DFT results

Crystal; Symmetry; Method; Remark; Result
ScPdC2; P4/nmm, no. 129; PET-OMat-S (machine-learned potential); -; "unit cell volume 97.29 Å³; number of formula units Z 2"
MnFe3Pt4Ni5; Cm; DFT (PBEsol); -; "unit-cell volume 323.0 Å³; number of formula units Z 2; volume per atom 12.42 Å³"
Mg7Be8Sn16GeP32; P-4; r2SCANh; -; cell volume V (Z = 1) 1423 Å³
K6InF12; R-3, no. 148; DFT (r2SCAN); -; volume of the conventional unit cell (hexagonal axes, 57 atoms) 1085 Å³
TlVI4; P-1; r2SCAN+U+rVV10; -; "unit-cell volume 435.7 Å³; number of formula units Z 2; volume per atom 36.31 Å³"
Al4InP4Sb; I-4, no. 82; PET-MAD-S 1.6 (machine-learned potential); -; "volume of the unit cell (20 atoms) 462.0 Å³; volume per atom 23.10 Å³"
BiPOS2; P4/nmm, no. 129; rev-vdW-DF2; -; unit cell volume (10 atoms) 182.3 Å³
PtCu4Al2; C2/m, no. 12; DFT (r2SCAN); -; "unit cell volume 177.8 Å³; number of formula units Z 2; volume per atom 12.70 Å³"
GaMo4Te4Se4; F-43m, no. 216; DFT (r2SCAN); -; "volume of the unit cell (52 atoms) 1239 Å³; volume per atom 23.82 Å³"
BaCaSn2O6; Pm, no. 6; MACE-MPA-0 (machine-learned potential); -; "conventional cell volume (10 atoms) 142.0 Å³; volume per atom 14.20 Å³"
Nb; P42/mnm; DFT (r2SCAN); -; "conventional cell volume 555.0 Å³; number of atoms in the cell 30"
KAgPtF6; P312; DFT (r2SCAN); -; unit cell volume (Z = 1) 158.4 Å³
In17PaMo2TcO36; P1, no. 1; DFT (r2SCAN); -; unit cell volume (57 atoms) 710.2 Å³
KGeO6I; P312, no. 149; MS0; -; volume of the unit cell (Z = 1) 133.8 Å³
copper selenophosphate; P-43m, no. 215; hybrid DFT (HSE06); -; volume of the unit cell (8 atoms) 166.5 Å³
Freon 12; Fdd2, no. 43; DFT (LDA); doubtful: it relaxed to a cell whose proportions differ from the given one's by over 8%; "volume of the conventional unit cell 614.9 Å³; number of atoms in the cell 40"
SrCaTa2O6; I-42m; DFT (PBEsol); -; "volume of the unit cell 252.5 Å³; number of formula units Z 2; volume per atom 12.63 Å³"
VFeO3; R3; hybrid DFT (HSE06); doubtful; "volume of the conventional unit cell (hexagonal axes) 302.8 Å³; number of atoms in the cell 30; volume per atom 10.09 Å³"
Si2OCl6; P21/c, no. 14; r2SCAN+rVV10; -; unit-cell volume (36 atoms) 952.6 Å³
Li3Ba4AgP2; R3m, no. 160; DFT (r2SCAN); -; cell volume V (hexagonal axes, 30 atoms) 953.4 Å³
YAlN2; P-3m1, no. 164; DFT (PBEsol); -; "unit cell volume 135.6 Å³; number of formula units Z 3"
hexagonal InGaO3; P63/mmc, no. 194; hybrid DFT (HSE06); -; "cell volume V 114.8 Å³; number of formula units Z 2"
Ti4FeSiSb2; I4/mcm, no. 140; DFT (PBE); -; volume of the conventional unit cell (32 atoms) 537.0 Å³
Y2RuNi3; R-3m, no. 166; HISS+SOC; -; "unit-cell volume (hexagonal axes) 279.2 Å³; number of formula units Z 3"